| Crystal | Symmetry | System | Functional | Remark | Result |
|---|---|---|---|---|---|
| Ca₂IrPtSn₄ | Amm2, no. 38 | - | r²SCAN | - | reflectance (450 nm) 49 %; reflectance (550 nm) 50 %; reflectance (633 nm) 48 %; reflectance (650 nm) 48 % |
| Mn₂O₃Br | Pnma, no. 62 | - | r²SCAN+U | - | mean Bader charge (Mn) 1.82 e; mean Bader charge (O) -1.06 e; mean Bader charge (Br) -0.44 e |
| Cd₃(AsO₄)₂ | P2₁/c, no. 14 | - | r²SCAN | - | energy above hull 0.0 meV/atom; cohesive energy 3.87 eV/atom; density 5.57 g/cm³ |
| CaAu2F8 | I422 | - | r²SCAN | - | gap slope with pressure -15.9 meV/GPa; calculated gap slope with log volume 0.63 eV; calculated least direct gap slope with log volume 0.63 eV; hydrostatic bulk modulus 39.4 GPa |
| CaAsS₃ | P2₁/c, no. 14 | - | r²SCAN | - | electron mass (at 22° from the normal to the bc plane) 1.0 m_e; electron mass (along b) 2.7 m_e; electron mass (at 2° from [10−1]) 7.7 m_e |
| A15 Mo₃Ge | Pm-3n, no. 223 | Co_Mo, site fraction 1/24 | r²SCAN | - | lattice constant a 4.923 Å; mean distance from the doped site to its 14 nearest neighbours 2.843 Å; change in volume per atom -0.666 % |
| NaTa₂Mo₂C₄F | P4/nmm, no. 129 | - | r²SCAN | - | bulk modulus 192 GPa |
| SrGeOS | Pbcm, no. 57 | absolute temperature 600 K | r²SCAN | - | median free path (heat carriers) 18 nm; median speed (heat carriers) 2.2 km/s; median lifetime (heat carriers) 6.8 ps |
| GdFeO3-type BaZrS₃ (100) | - | terminated by 2 S over Ba | r²SCAN+rVV10 | - | surface energy 0.75 J/m2 |
| Cs₄Sn₂Te₇ | C2/c, no. 15 | - | r²SCAN+rVV10 | - | calculated least direct gap with spin-orbit coupling 1.37 eV |
| Ti₄RuAg | P4/mmm, no. 123 | - | optPBE-vdW | - | volume 16.5 Å³/atom |
| KAg₂AsSe₃S | Cm, no. 8 | - | HSE | - | calculated least direct gap 1.52 eV; calculated band gap with spin-orbit coupling 1.26 eV |
| Zn2Sc2O5 | R3m | - | r²SCAN | signs depend on the cell's orientation | electrons' part of the Pockels coefficient (r22) 0.89 pm/V; electrons' part of the Pockels coefficient (r33) 0.17 pm/V; electrons' part of the Pockels coefficient (r51) -0.04 pm/V; electrons' part of the Pockels coefficient (r13) -0.04 pm/V |
| Fr₂NaI | P4/mmm, no. 123 | - | r²SCAN+rVV10 | - | states at the Fermi level per eV per atom of its element (I 5p) 0.041 |
| Hg₄CdSe₂Te₃ | Imm2, no. 44 | -1% biaxial strain parallel to (010) | GGA-PBEsol | - | volume 31.7 Å³/atom |
| Ca₃EuBr₈ | R-3m, no. 166 | - | HSE | - | calculated least direct gap 3.12 eV |
| Tm₂S₃ | P2₁/m, no. 11 | Cd_Tm | r²SCAN, against HSE06's band edges | 4f levels left out | defect's acceptor level, above the valence-band top 0.25 eV; defect's deepest level, from the nearer band edge 0.25 eV |
| V₂O₃(SeO₄)₂ | C2/c, no. 15 | C_O, site (0.24, 0.15, 0.28), multiplicity 8, Wyckoff letter f | r²SCAN with HSE06 band edges | further charges may be stable | transition level above valence band (+2/+1) 2.46 eV; transition level below conduction band (+2/+1) 1.27 eV |
| HoPdBi | F-43m | - | r²SCAN | - | mean phonon frequency 106 cm-1; Debye temperature of the mean phonon frequency 203 K; widest phonon gap 0 cm-1; zero point energy 19.7 meV/atom; isochoric specific heat at 298 K 0.152 J/(g K) |
| Al₂SeSCl₂ | Pm, no. 6 | - | mTASK | doubtful | electron effective mass 0.48 m_e |
| MgCuGa | Pnma, no. 62 | - | r²SCAN | - | formation energy -0.19 eV/atom |
| BaAu₂TiTe₄ | I222, no. 23 | - | r²SCAN | - | hole mass (harmonic mean over directions) 0.460 m_e |
| Li₄AlSbO₆ (10-1) | C2, no. 5 | - | r²SCAN | - | adsorption energy of H2O on a metal or metalloid ion -0.63 eV; adsorption energy of CO on a metal or metalloid ion -0.23 eV; adsorption energy of CO on a metal or metalloid ion less that of H2O 0.40 eV |
| SnSe (010) (Cmcm) covered by CuAl (001) | - | - | r²SCAN+rVV10 | this method failed a lab check: work of separation | work of separation 1.07 J/m² |